Task: estimate the DFT-HSE06 result for orthorhombic InGa4P4Sb (space group Imm2) (+2% biaxial strain in the (001) plane).
Answer: computed min. direct gap 0.937 eV, E_strained − E_unstrained 6.546 meV per atom and ⟨σ∥⟩ (tension positive) 2.331 GPa

Q: What does HSEsol give for tetragonal Fr2AsOCl4F (space group I4mm) (-2.4% uniaxial strain along [001])?
A: The computed min. direct gap is 3.456 eV.

Q: What does DFT-r2SCAN give for a (100)-oriented surface of tetragonal MgSO4 (magnesium sulfate) (space group I41/amd) (9.9 Å film)?
A: The computed min. direct gap is 6.395 eV.

Q: What does DFT-PBEsol give for orthorhombic OsGa2 (space group Fddd)?
A: The computed min. direct gap is 0.931 eV.